First-principles data

Calculations on Ni$_{14}$PtAu in Amm2 with r²SCAN yield a density of states at the Fermi level with spin-orbit coupling of 0.90 per eV per atom. Calculations on LuThPd2 in Amm2 with r²SCAN yield a density of states at the Fermi level with spin-orbit coupling of 0.74 per eV per atom. With r²SCAN, we obtain for Ag3Sb4F24 in I-43d a density of states at the Fermi level with spin-orbit coupling of 0.39 per eV per atom. With r²SCAN+rVV10, we obtain for AuSn$_4$Te$_2$Se in P2/m a density of states at the Fermi level with spin-orbit coupling of 0.30 per eV per atom. With r²SCAN, we obtain for MgHg in Pm-3m a density of states at the Fermi level with spin-orbit coupling of 0.32 per eV per atom. Calculations on Sr2Pd4Ge3Sb in P-4m2 with r²SCAN yield a density of states at the Fermi level with spin-orbit coupling of 0.45 per eV per atom. With r²SCAN, we obtain for BaAuSn$_3$ in I4mm a density of states at the Fermi level with spin-orbit coupling of 0.23 per eV per atom. Calculations on Ti4Ir3Cu in Fmmm with r²SCAN yield a density of states at the Fermi level with spin-orbit coupling of 0.70 per eV per atom and a cohesion energy calculated with SO coupling of 5.96 eV atom⁻¹. Calculations on ScPd$_7$Te$_2$ in I4/mmm with r²SCAN yield a density of states at the Fermi level with spin-orbit coupling of 0.51 per eV per atom. Calculations on SrHf$_4$Te$_8$ in C2/m with r²SCAN+rVV10 yield a density of states at the Fermi level with spin-orbit coupling of 0.38 per eV per atom. Calculations on HfTa2 in P63/mmc with r²SCAN yield a density of states at the Fermi level with spin-orbit coupling of 1.59 per eV per atom and a cohesion energy calculated with SO coupling of 6.95 eV atom⁻¹. With r²SCAN, we obtain for SrAu$_2$GaSn in P4/nmm a density of states at the Fermi level with spin-orbit coupling of 0.41 per eV per atom. With r²SCAN, we obtain for PdAu$_2$Ga$_6$ in Immm a density of states at the Fermi level with spin-orbit coupling of 0.36 per eV per atom. With r²SCAN, we obtain for Y$_4$AuGe$_8$ in Pmm2 a density of states at the Fermi level with spin-orbit coupling of 0.27 per eV per atom. With r²SCAN, we obtain for RhPd$_{14}$Sn in Amm2 a density of states at the Fermi level with spin-orbit coupling of 1.23 per eV per atom. Calculations on La$_6$Bi$_2$SbTe$_3$ in C2/m with r²SCAN+rVV10 yield a density of states at the Fermi level with spin-orbit coupling of 0.45 per eV per atom. Calculations on LiCuUTe$_3$ in P2$_1$/m with r²SCAN+rVV10 yield a density of states at the Fermi level with spin-orbit coupling of 0.25 per eV per atom. Calculations on La$_2$Mg$_2$Sn$_3$ in C2/m with r²SCAN yield a density of states at the Fermi level with spin-orbit coupling of 0.47 per eV per atom. With r²SCAN+rVV10, we obtain for SrPtSb in I4$_1$md a density of states at the Fermi level with spin-orbit coupling of 0.36 per eV per atom. Calculations on PtAu in P-3m1 with r²SCAN yield a density of states at the Fermi level with spin-orbit coupling of 0.66 per eV per atom. With r²SCAN+rVV10, we obtain for GeSb$_2$Te$_4$ in R3m a density of states at the Fermi level with spin-orbit coupling of 0.007 per eV per atom. With r²SCAN, we obtain for Nb2Ni3Ir3 in Pmmm a density of states at the Fermi level with spin-orbit coupling of 0.43 per eV per atom and a cohesion energy calculated with SO coupling of 6.15 eV atom⁻¹. Calculations on TaCo$_3$Ga$_2$ in P4/mmm with r²SCAN yield a density of states at the Fermi level with spin-orbit coupling of 0.48 per eV per atom. Calculations on La$_6$Bi$_3$As$_2$Se in C2/m with r²SCAN+rVV10 yield a density of states at the Fermi level with spin-orbit coupling of 0.25 per eV per atom. Calculations on BaCuAgSn$_2$ in I-4m2 with r²SCAN yield a density of states at the Fermi level with spin-orbit coupling of 0.36 per eV per atom. With r²SCAN, we obtain for WMnRh2 in P4/mmm a density of states at the Fermi level with spin-orbit coupling of 0.75 per eV per atom and a cohesion energy calculated with SO coupling of 5.51 eV atom⁻¹. With r²SCAN, we obtain for Ba$_2$AuZn$_3$Ge$_4$ in P-4m2 a density of states at the Fermi level with spin-orbit coupling of 0.31 per eV per atom. With r²SCAN, we obtain for Ti$_2$VCoIr$_2$Al$_2$ in P-4m2 a density of states at the Fermi level with spin-orbit coupling of 0.15 per eV per atom and a cohesion energy calculated with SO coupling of 5.69 eV atom⁻¹. With r²SCAN, we obtain for Pd$_{14}$SnSb in P4/mmm a density of states at the Fermi level with spin-orbit coupling of 0.77 per eV per atom. With r²SCAN, we obtain for Zr$_2$Ta$_3$Rh in P6$_3$/mmc a density of states at the Fermi level with spin-orbit coupling of 0.60 per eV per atom and a cohesion energy calculated with SO coupling of 6.80 eV atom⁻¹. With r²SCAN, we obtain for La2IrPt3Ge4 in P-4m2 a density of states at the Fermi level with spin-orbit coupling of 0.57 per eV per atom. Calculations on Y7BiSe5 in Cmcm with r²SCAN+rVV10 yield a density of states at the Fermi level with spin-orbit coupling of 0.51 per eV per atom.